Calculated properties

[HSE06] triclinic Ge4PbSi4Sn3 [P1]: unit cell volume = 309.0 Å³, number of atoms in the cell = 12
[r2SCAN] cubic InLiPtTi [F-43m]: unit cell volume = 253.3 Å³, number of formula units Z = 4